Computed values

According to HSE, Ce1 Mg1 P2 Pd2 (P3̄m1, #164) (on the lattice of MgCeNi2P2) has a calculated bandgap of 0.39 eV.
According to HSE, the point defect Eu_Al in a-AlNO (atomic ratio Al:N:O = 42.9:14.3:42.9) (mean over sites) (remark: this method missed its lab check in oxides; a learned potential made the glass; often inside a band) has a vertical charge transition level above the VBM, charge 0 to +1 of -0.29 eV and a vertical transition level (0 → +1), depth below the conduction band minimum of 4.93 eV.
According to r²SCAN, ScMgPdGa (F-43m) has an E_form of -0.66 eV/atom.
At the r²SCAN level, Al1 O4 V1 (P1̄, #2) shows an Al RMS displacement per axis at 0 K of 0.044 angstrom, a V RMS displacement per axis at 0 K of 0.036 angstrom and an O RMS displacement per axis at 0 K of 0.057 angstrom.
According to HSE, the point defect Sn_Ta in B-Ta₂O₅ has an emission FWHM at 300 K for electron capture in charge state 0 of 0.78 eV.
At the r²SCAN level, Bi1 P2 Pd7 (I4/mmm, #139) shows an ε_1 at 633 nm of -3.6 and an ε_2 at 633 nm of 16.
At the HSE level, the (110) surface of Zn3WN4 (Pmn21) (ending in Zn over N and Zn, from the bulk band edges) shows a VBM depth below vacuum of 6.10 eV.
At the r²SCAN level, B2 F8 Na1 Rb1 (R3̄m, #166) shows a DOS effective mass m_d* of the conduction band of 0.59 m_e, a CB effective density of states at 300 K of 1.1e+19 cm^-3, an energy difference between the first and second conduction bands of 3.06 eV, a m_h of 15 m_e, a hole density-of-states effective mass of 25 m_e and a hole effective density of states (Nv) at 300 K of 3.1e+21 cm^-3.
According to r²SCAN, As2 O9 Zr2 (C2/m, #12) has a shear modulus μ of 40.8 GPa, a Young's modulus (Y) of 104 GPa, a negative ratio of transverse to axial strain of 0.27, a crystallographic density D_x of 4.25 g/cm3, an inverse volume compressibility of 59.5 GPa and a universal anisotropic index of 2.7.
According to r²SCAN, Mg2 P4 Si1 Sn1 (I4̄, #82) has a percent expansion of the a axis for 1% volume expansion of 0.30 and a percent expansion of the c axis for 1% volume expansion of 0.40.
At the r²SCAN+rVV10 level, Ca1 Se2 Sn1 (P4/nmm, #129) shows an energy above the convex hull of 40 meV/atom, an E_coh of 4.14 eV/atom, a crystallographic density D_x of 4.96 g/cm3 and a spin-orbit-corrected formation energy per atom of -1.361 eV/atom.
At the r²SCAN level, phosphorus replacing germanium or silicon at the interface of NiSi₀.₅Ge₀.₅(010) on Si₀.₅Ge₀.₅(001) (1.62×10¹⁴ per cm²) (remark: an idealized interface; this method failed its lab check) shows an energy change on moving the impurity from the main interface site to the Si site in the bulk of Si₀.₅Ge₀.₅ of 1.16 eV, an energy change on moving the impurity from the main interface site to the Ge site in the bulk of Si₀.₅Ge₀.₅ of 1.07 eV, a dopant energy when replacing germanium in the seventh atomic layer on the Si₀.₅Ge₀.₅ side, referenced to the principal interface site of 0.96 eV, a relative energy (substituting for Si in atomic layer 3 of Si₀.₅Ge₀.₅, vs. main interface site) of 0.57 eV, an energy change on moving the impurity from the main interface site to the Si site in the second atomic layer of Si₀.₅Ge₀.₅ of 0.44 eV and an energy on the Ge site in the first atomic layer of Si₀.₅Ge₀.₅ relative to the main interface site of 0.45 eV.
According to r²SCAN+U, Bi1 Co1 Fe1 O5 (Pbam, #55) has a C44 of 66.3 GPa, a C55 of 85.9 GPa and a C66 of 53.9 GPa.
According to r²SCAN+U, Cr1 Nb1 O4 (C2/m, #12) has a maximum phonon frequency of 985 cm⁻¹, a highest LO phonon frequency at Γ of 979 cm⁻¹, an average phonon frequency of 406 cm⁻¹, a θ_D (from mean phonon frequency) of 779 K, a width of the widest forbidden frequency range between phonon bands of 0 cm⁻¹ and a zero-point energy (ZPE) of 75.5 meV/atom.
According to MACE-MPA-0 (machine-learned potential), Ge5 Nb1 Si1 Ti2 (C2, #5) (at 8 GPa) has a V/N of 15.1 Å³/atom.
According to r²SCAN, Fe1 La2 Sr1 Y1 (P4/mmm, #123) has a magnitude of the La quadrupole coupling constant of 14.7 MHz, a highest nuclear quadrupole resonance frequency of lanthanum of 2.87 MHz, a V_zz at the Y nucleus of -12.5 ×10²¹ V/m², a η_Q(Y) of 0.00, a V_zz at the Fe nucleus of -2.46 ×10²¹ V/m² and a η_Q(Fe) of 0.00.
At the PBE0 level, Mg on Hf's site in HfO2 (Pca21) (remark: the host may rearrange around Mg_Hf(0)) shows a (0/-2) level relative to the valence band maximum of 1.52 eV.
At the r²SCAN level, Ca1 Cu1 La1 Pt1 (Amm2, #38) shows a shear modulus μ of 22.9 GPa, a Young's modulus (Y) of 61.0 GPa, a negative ratio of transverse to axial strain of 0.33, a crystallographic density D_x of 7.49 g/cm3, an inverse volume compressibility of 60.1 GPa and a universal anisotropic index of 0.12.
At the r²SCAN+rVV10 level, the (100) surface of In2BiSb (P2/m) shows a work function φ of 4.69 eV.
At the r²SCAN level, Cl1 Eu2 H2 I1 (P4mm, #99) shows a europium 5d occupation number per atom of 1.2, a normalized first moment of the occupied Eu 5d projected density of states about the VBM of -4.58 eV, a europium 4f occupation number per atom of 7.0, a normalized first moment of the occupied Eu 4f projected density of states about the VBM of -0.12 eV, a hydrogen 1s occupation number per atom of 1.2 and a normalized first moment of the occupied H 1s projected density of states about the VBM of -4.07 eV.
At the r²SCAN+rVV10 level, Cd1 Mg1 Te2 (Amm2, #38) shows a C44 of 12.2 GPa, a C55 of 12.4 GPa and a C66 of 7.2 GPa.
At the HSE level, C₁₃H₉Fe₂NO₆S (P1̄, #2) shows a calculated bandgap of 3.34 eV.
According to GGA-PBEsol, Co1 Te1 (I4/m, #87) has an electronic DOS in a window of about ±0.2 eV centered on the Fermi energy of 0.822 states/eV per atom.
At the r²SCAN level, Co1 Ir2 Rh1 (C2/m, #12) (remark: metallic, and in good metals electrons carry most of the heat) shows a B/G of 1.70, a longitudinal elastic wave velocity (v_l) of 5.63 km/s, a transverse speed of sound of 3.23 km/s, a mean acoustic wave velocity of 3.59 km/s, a θ_Debye of 449 K and a minimum lattice contribution to the thermal conductivity of 1.2 W m⁻¹ K⁻¹.
At the r²SCAN level, Sr2Bi2O5 (P21/m) shows an average self-force constant of Sr of 111 N/m, an average self-force constant of Bi of 322 N/m and an average self-force constant of O of 148 N/m.
At the r²SCAN+rVV10 level, C₁₄H₁₀ClN₃Pt (C2/c, #15) shows a hydrogen 1s occupation number per atom of 0.7, a normalized first moment of the occupied H 1s projected density of states about the VBM of -6.62 eV, a chlorine 3p occupation number per atom of 5.6 and a normalized first moment of the occupied Cl 3p projected density of states about the VBM of -2.38 eV.
At the r²SCAN+rVV10 level, Rh(001) deposited on SnO2-terminated cubic perovskite-structured BaSnO₃(001) (remark: this method failed a lab check: a work of adhesion's change between two substrates) shows an interface separation energy of 2.21 J m⁻², a metal–substrate work of adhesion W_a (not exceeding 2σ_metal) of 2.21 J m⁻² and a wetting angle of 106 deg.
At the PBE0 level, the B_Mg–Ti_Mg pair in Mg1 O1 (remark: B_Mg–Ti_Mg(-2) has rearranged away from the named sites; the host may rearrange around B_Mg–Ti_Mg(-2); some electrons of B_Mg–Ti_Mg(-2) may be the host's own; B_Mg–Ti_Mg(-3) can rearrange into a lower defect; B_Mg–Ti_Mg(-3) has rearranged away from the named sites; the host may rearrange around B_Mg–Ti_Mg(-3); some electrons of B_Mg–Ti_Mg(-3) may be the host's own; B_Mg–Ti_Mg can rearrange into a lower defect) shows a (-2/-3) level relative to the valence band maximum of 6.45 eV.
At the r²SCAN+U level, SrCa7Mn6Ti2O23 (P1) shows an average Bader volume per Sr atom of 15.4 Å^3, an average Bader volume per Ca atom of 11.3 Å^3, an average Bader volume per Mn atom of 7.2 Å^3, an average Bader volume per Ti atom of 7.2 Å^3 and an average Bader volume per O atom of 12.2 Å^3.
According to GGA-PBEsol, Al3 B1 N6 Sc2 (R3, #146) (+3% biaxial strain in the (0001) plane, other dimensions held) has an energy relative to the unstrained structure of 24.88 meV/atom and an average in-plane normal stress (+ tensile, − compressive) of 12.11 GPa.
According to rVV10, YPSe4 (P-1) (at 1 GPa) (remark: without LO-TO splitting) has an ω_max(Γ) of 432 cm⁻¹.
At the r²SCAN+rVV10 level, Cl6 Pb1 Sn1 Tl2 (P2₁/c, #14) shows an energy above the convex hull of 42 meV/atom, an E_coh of 3.18 eV/atom, a crystallographic density D_x of 5.21 g/cm3 and a spin-orbit-corrected formation energy per atom of -1.194 eV/atom.